DFT results

Within HSE, CuGaOTe (#129) (at the lattice parameters of CuAlOTe) is found to have a density of states within about 0.2 eV of the Fermi level of 0.248 states/eV per atom. A N interstitial next to F on the O site in monoclinic hafnium oxide was studied in HSE (remark: F_O–N_i(-2) can rearrange into a lower defect; F_O–N_i can rearrange into a lower defect; N_i(-3) can rearrange into a lower defect; the host may rearrange around N_i(-3); N_i can rearrange into a lower defect), where its binding energy (positive if they attract) (F_O(+1) + N_i(-3) → F_O–N_i(-2)) equals 1.49 eV. Within HSE, Ag_i migration in rutile germanium dioxide (#136) (2+ charge state, unpaired electrons: 1) is found to have a migration barrier (along [0 0 1]) of 0.33 eV. KTP-type rubidium titanyl phosphate was studied in r²SCAN, where its formation energy equals -2.85 eV/atom. Within r²SCAN, Ba2SnRuO6 (barium tin ruthenium oxide) (#225) is found to have a mean field temperature of 36 K, a magnon bandwidth of 29 meV and a fastest magnon speed of 15 km/s. Fe3Co3Ni (Fmm2) was studied in GGA-PBEsol, where its net magnetic moment equals 1.90 μB/atom. intermetallic Hf2VNi9 (#123) was studied in r²SCAN, where its net magnetic moment equals 0.11 μB/atom. Within AM05, CaPb2F6 (calcium lead fluoride) (#71) is found to have a computed smallest direct gap of 4.781 eV. Ag2InGaSSe3 (#1) was studied in r2SCAN+D3(BJ)-ATM+SOC, where its formation energy equals -0.55 eV/atom. Ag3SF (#146) was studied in r²SCAN, where its elastic constant (C11) equals 65.1 GPa, its elastic constant (C12) equals 42.0 GPa, its elastic constant (C13) equals 42.4 GPa, its elastic constant (C33) equals 58.4 GPa, its elastic constant (C44) equals 12.1 GPa and its elastic constant (C14) equals 4.9 GPa. Co on the Ag site in AgNCO (#148) (8.33% Co doping) was studied in PBEsol+DMFT, where its largest lasting moment of a d shell in the paramagnet equals 1.953 μB and its largest instantaneous moment of a d shell equals 2.040 μB. Within r²SCAN, Na3Ho2ErS6 (C2/m) is found to have an electron density of states mass of 1.4 m_e, an effective density of conduction states at 300 K of 4.1e+19 per cm³, a distance to the next conduction band of 0.44 eV, a hole mass of 0.97 m_e, a hole density of states mass of 1.9 m_e and an effective density of valence states at 300 K of 6.6e+19 per cm³. Hole-type charge carriers in Hf2ZrNi4Bi2Sb2 (#121) was studied in r2SCAN with spin–orbit coupling (remark: The undoped crystal's own electrons and holes change the coefficient by 10 μV/K or more up to 10¹⁸ per cm³ at 600 K and up to 10¹⁹ at 900 K, and the second set's often at heavier doping and lower temperature too. Those values, of which some even have their sign reversed, hang on the gap, and on giving electrons and holes the same relaxation time. HSE06 gives these bands a gap of 0.61 eV), where its Seebeck coefficient at 900 K (doping 1e+18 per cm³) equals -18 μV/K, its Seebeck coefficient at 900 K (doping 1e+19 per cm³) equals 230 μV/K, its Seebeck coefficient at 900 K (doping 1e+20 per cm³) equals 282 μV/K and its Seebeck coefficient at 900 K (doping 1e+21 per cm³) equals 128 μV/K. Within optB86b-vdW, intermetallic TiCo2Al2 (#139) (at a pressure of 6 GPa) is found to have a density of states within about 0.2 eV of the Fermi level of 0.926 states/eV per atom, a spin polarisation near the Fermi level of -25.37 % and a largest spin moment on one atom of 1.220 μB. Within r2SCAN+rVV10, TaTeS (#11) is found to have a layer thickness between outermost nuclei of 3.66 Å, a layer spacing in the crystal of 6.76 Å and a shortest contact between layers of 3.77 Å. Within r2SCAN+rVV10 with HSE06 band edges, Fm-3m ScSe(100) on P-3m1 CaCd2As2(0001) (remark: this method failed a lab check: a barrier's change between two metals on one substrate) is found to have an electron barrier of 0.14 eV and a hole barrier of 0.77 eV.